Simulation summary

SnGeO4 (P2_1/c, No. 14) was studied in DFT-PBEsol, where its unit-cell volume equals 128.8 Å³ and its number of formula units Z equals 2. Within DFT-r2SCAN, BaLaLuRuSiO3 (P4/nmm) is found to have a unit cell volume (16 atoms) of 279.8 Å³. Within r²SCAN+U, vanadium oxide (V9O22) (P1, No. 1) is found to have a unit-cell volume of 729.1 Å³ and a number of atoms in the cell of 62. Within DFT-r2SCAN, Be2Cd2S3Se (P3m1, No. 156) is found to have a cell volume V of 162.1 Å³, a number of formula units Z of 1 and a volume per atom of 20.27 Å³. calcium mercury oxide (Ca3HgO4) (P4/mmm, No. 123) was studied in SevenNet-l3i5 (machine-learned potential), where its cell volume V equals 115.4 Å³ and its number of atoms in the cell equals 8. Sc6TaNbO2 (Fm-3m) was studied in DFT-PBEsol, where its cell volume V equals 668.7 Å³ and its number of formula units Z equals 4. Within DFT-PBEsol, lanthanum nickel iodide (La2Ni2I) (P6_3/mmc, No. 194) is found to have a volume of the conventional unit cell (Z = 2) of 248.9 Å³. Within PET-MAD-S 1.6+D3(BJ) (machine-learned potential), copper indium gallium telluride (Cu2InGaTe4) (I-4, No. 82) is found to have a unit-cell volume of 452.4 Å³ and a number of formula units Z of 2. Within DFT-PBEsol, MnCo4Te6 (R-3) (remark: not the ground state) is found to have a cell volume (hexagonal axes, 33 atoms) of 612.7 Å³. Within GFN1-xTB (tight binding), tin germanide (SnGe5) (P2_1, No. 4) is found to have a volume of the conventional unit cell of 269.7 Å³ and a number of formula units Z of 2. ordered Hf0.625Zr0.375N (Cm, No. 8) was studied in PET-OMAD-S (machine-learned potential), where its unit-cell volume (32 atoms) equals 368.7 Å³. UPO4Cl (Cmcm, No. 63) was studied in DFT-PBEsol, where its volume of the unit cell equals 424.9 Å³, its number of atoms in the cell equals 28 and its volume per atom equals 15.17 Å³. the Co-Cu-Al compound CoCuAl2 (P-6m2, No. 187) was studied in EAM (force field) (remark: doubtful: it relaxed to a cell whose proportions differ from the given one's by over 8%), where its unit cell volume (Z = 1) equals 55.86 Å³. low kalsilite (KAlSiO4) was studied in DFT-r2SCAN, where its cell volume equals 201.5 Å³, its number of atoms in the cell equals 14 and its volume per atom equals 14.39 Å³. Ti4GaSi (P4/mcc) was studied in DFT-r2SCAN, where its conventional cell volume equals 191.2 Å³ and its number of formula units Z equals 2. strontium platinum hydride (SrPtH4) (Immm, No. 71) was studied in revTPSS, where its cell volume (Z = 2) equals 144.7 Å³ and its volume per atom equals 12.06 Å³.